Computed values

Calculations on orthorhombic Nb2Te3O11 (P2_12_12, No. 18) with r2SCAN meta-GGA yield an index of refraction for a-polarized light of 2.113, an index of refraction for b-polarized light of 2.214 and a refractive index for polarisation parallel to the c-axis of 2.028.
With rev-vdW-DF2, we obtain for orthorhombic ordered SnS0.75Se0.25 (Amm2, No. 38) a me* of 0.20 m₀.
Calculations on SbOBr (P4/nmm) with DFT-LDA yield a strong optical absorption onset E_onset at 10 μm⁻¹ of 2.921 eV, a reflectance (589 nm) of 27.03 %, a refractive index n (λ = 589 nm) of 3.166, an optical extinction coefficient at a wavelength of 589 nm of 0.001, a refractive index n (λ = 193 nm) of 1.220 and an optical extinction coefficient at a wavelength of 193 nm of 1.816.
Calculations on P_Te in cubic ordered ZnTe0.75Se0.25 (P-43m, No. 215) with a hydrogen-like model (on r²SCAN+rVV10's band mass) (remark: a hydrogen-like estimate) yield an energy of the defect's acceptor level (E_VBM = 0) of 0.08 eV and a distance of the deepest charge transition level from the closer band edge of 0.08 eV.
Calculations on electrons in ZnIn2SnAs4 (I-42m) with HSE06 + spin-orbit coupling yield a maximum PF/τ at 900 K with a Seebeck coefficient of at least 100 μV/K in magnitude of 3.9 ×10¹⁰ W/(m K² s).
Calculations on triclinic ordered Ga0.5Al1.5O3 (P-1, No. 2) with r2SCAN meta-GGA yield an average volume per atom of 10 A^3/atom.
Calculations on rhombohedral K2BaHgCl6 (R3, No. 146) with r²SCAN+rVV10 yield an E_above_hull of 91 meV per atom, an atomisation energy per atom of 3.27 eV atom⁻¹, a density of 3.28 g/cm³ and a formation energy E_f calculated with spin–orbit coupling (SOC) of -2.001 eV atom⁻¹.
Calculations on EuHf(PO4)2 (C2/m) with r2SCAN meta-GGA yield a Eu spin moment magnitude (with SOC) of 6.79 μ_B and a total ms (with SOC) of 6.98 μB per formula unit.
With r2SCAN meta-GGA, we obtain for cubic beryllium carbide (Fm-3m, No. 225) a compression modulus of 207 GPa.
Calculations on trigonal nickel disulfide (P-3m1, No. 164) with r²SCAN+D3(BJ) yield an a-axis lattice constant of 3.348 angstrom, a c of 4.714 angstrom, a density of 4.458 g/cm³ and a ⟨dNN⟩ of 2.250 angstrom. Experiment gives NiS2 (vaesite, Pa-3) a density of 4.435 g/cm³ (298 K, X-ray cell volume).
Calculations on rhombohedral Ba3TbInS6 (R-3c, No. 167) with r²SCAN+rVV10 yield an ab-plane effective electron mass of 1.1 m₀ and an effective electron mass in the c direction of 0.39 m₀.
Calculations on O vacancy in Au2O3 (Fdd2) (site 8a at 0 0 0.06, in equilibrium with the phases into which the crystal would decompose) with r²SCAN with HSE06 band edges yield a defect formation energy with EF halfway between the VBM and CBM of 0.61 eV.
With DFT-LDA, we obtain for trigonal SnMo3Se2Te6 (P3m1, No. 156) an average volume per atom of 24 A^3/atom.
Calculations on NaInS2 (R-3m) with r2SCAN meta-GGA yield an ab-plane effective electron mass of 0.38 m₀ and an effective electron mass in the c direction of 0.63 m₀.
With r²SCAN+rVV10, we obtain for orthorhombic C20H18S2 (Cmc2_1, No. 36) an effective electron mass in the c direction of 3.0 m₀, an effective mass of electrons along the crystallographic b axis of 3.6 m₀ and a conduction-band effective mass along a of 5.5 m₀.
With r²SCAN shifted to the HSE06 gap, we obtain for orthorhombic praseodymium gallate (Pnma, No. 62) a refractive index n along [100] at λ = 589 nm of 2.08, a refractive index nb at 589 nm of 2.06 and a refractive index along the c axis at 589 nm of 2.10.
With r²SCAN+rVV10, we obtain for Cu(110) [Fm-3m] on a SrZn2P2(0001) [P-3m1] substrate (remark: this method failed a lab check: work of separation) an ideal work of separation of 2.25 J/m^2.
Calculations on trigonal Sr3ScTa2O9 (P-3m1, No. 164) with r2SCAN meta-GGA yield a calculated electronic band gap of 0.0 eV.
With HSE06 hybrid DFT, we obtain for C on N's site next to Li on Ga's site in wurtzite GaN (P63mc) (remark: C_N–Li_Ga(+3) can rearrange into a lower defect; C_N–Li_Ga can rearrange into a lower defect; the host may rearrange around C_N(+3)) a binding energy of the complex (C_N^{•••} + Li_Ga^{×} -> (C_N-Li_Ga)^{•••}, isolated defects minus complex) of 5.82 eV.
Calculations on mobile electrons in monoclinic Sm2SCl4 (C2/c, No. 15) with r²SCAN + spin-orbit coupling yield a thermoelectric power (TEP) at 600 K with doping of 1e+18 per cubic centimetre of -752 μV K⁻¹, a thermoelectric power (TEP) at 600 K with doping of 1e+19 per cubic centimetre of -554 μV K⁻¹, a thermoelectric power (TEP) at 600 K with doping of 1e+20 per cubic centimetre of -356 μV K⁻¹ and a thermoelectric power (TEP) at 600 K with doping of 1e+21 per cubic centimetre of -164 μV K⁻¹.
Calculations on monoclinic Sc3Te4 (C2/m, No. 12) with EV93 yield a calculated electronic band gap of 0.0 eV.
Calculations on tetragonal BeCdSe2 (P-4m2, No. 115) (under biaxial strain of +1% in the (001) plane, other dimensions fixed) with PBEsol+D3(BJ) yield a calculated electronic band gap of 1.3 eV.
Calculations on tetragonal Mo2IrRh (P4/mmm, No. 123) with PET-MAD-S 1.6 (machine-learned potential) yield a single-crystal elastic constant C44 of 164.2 GPa, a VRH Poisson's ratio of 0.273, a polycrystalline longitudinal sound velocity of 5.548 km s⁻¹, a transverse elastic wave velocity in the polycrystal of 3.102 km s⁻¹ and an elastic Debye temperature θD of 420.1 K.
With r²SCAN with HSE06 band edges, we obtain for Mn_W in triclinic WSb2O6 (P-1, No. 2) (2i site at (0.23, 0.27, 0.01)) (remark: further charges may be stable) a 300 K emission peak width (FWHM) for capture of a VBM hole by the -3 charge state of 0.55 eV.
With a dielectric-dependent hybrid + spin-orbit coupling, we obtain for the interface of β-(AlxGa1−x)2O3 (x = 0.375) with β-Al0.25In0.25Ga1.5O3 (substrate: β-Al0.75Ga1.25O3(010)) a conduction-band offset (β-Al0.25In0.25Ga1.5O3 minus β-Al0.75Ga1.25O3) of -0.848 eV, a calculated energy gap of β-Al0.75Ga1.25O3 of 5.973 eV and a calculated energy gap of β-Al0.25In0.25Ga1.5O3 of 5.085 eV.
With r2SCAN meta-GGA, we obtain for CuMnHfSe4 (Imma) (at 300 K) a median mean free path of heat carriers of 68 nm, a median velocity of the phonons responsible for heat conduction of 1.9 km s⁻¹ and a median lifetime of heat-carrying phonons of 27 ps.
Calculations on NbAs2 (C2/m) with r2SCAN meta-GGA yield a density of 7.38 g/cm³, a decomposition energy (negative if stable) of -80 meV per atom, an atomisation energy per atom of 4.67 eV atom⁻¹ and a density of states at the Fermi energy of 0.07 per eV per atom. In experiments on it, the density is 7.41 g/cm³ (monoclinic).
Calculations on La2CoFeO6 (R-3) (at 600 K) with r²SCAN+U yield a κph ∥ a of 1.8 W/mK, a lattice thermal conductivity along [010] of 1.8 W/mK and a lattice part of the thermal conductivity along c of 1.9 W/mK.
With r2SCAN meta-GGA, we obtain for hexagonal Ca2OsAl3 (P6_3/mmc, No. 194) a G of 56 GPa and a Young's modulus E of 136 GPa.
With r2SCAN meta-GGA, we obtain for L21 MgNi2Sn a density of 7.59 g/cm³, a decomposition energy (negative if stable) of 14 meV per atom, an atomisation energy per atom of 3.78 eV atom⁻¹ and a density of states at the Fermi energy of 0.48 per eV per atom.
Calculations on monoclinic V2MoTe6 (C2/m, No. 12) with r²SCAN+rVV10 yield an average V Bader charge of 1.12 e, an average Mo Bader charge of 0.72 e and an average Te Bader charge of -0.49 e.
With r2SCAN meta-GGA, we obtain for hexagonal ScPd2Ga3 (P6/mmm, No. 191) an E_f of -0.7 eV atom⁻¹.